Computed values

formula  symmetry  case  theory  result
Zr$_{2}$Co$_{3}$Ga  P6$_{3}$/mmc, #194  -  r2SCAN  unscreened Drude plasma energy 1.97 eV; minimum principal-axis bare plasma energy ħω_p,min 1.64 eV; lowest plasmon energy ħω_pl 17.68 eV; solar energy absorption of an opaque layer 38 %; T$_{vis}$ of a 10 nm film 15 %; hyperbolic window width 0.00 eV
V$_{4}$Mn$_{3}$Ir  Pmmm, #47  -  r2SCAN  wavelength of the dip in reflectivity 420 nm; minimum reflectance of the dip 49 %
Y$_{2}$Ru$_{2}$Zn$_{3}$  C2/m, #12  -  r2SCAN  elastic stiffness constant C$_{11}$ 131 GPa; elastic stiffness constant C$_{12}$ 68.9 GPa; elastic stiffness constant C$_{13}$ 89.3 GPa; elastic stiffness constant C$_{22}$ 165 GPa; elastic stiffness constant C$_{23}$ 81.6 GPa; elastic stiffness constant C$_{33}$ 135 GPa
trititanium pentoxide  Cmc2$_{1}$, #36  double counting: following, bands: r2scan, kelvin: 600  r2SCAN+DMFT at 600 K  relative contribution of one type of magnetic ion to the states at the poorer band edge (DMFT) 73 %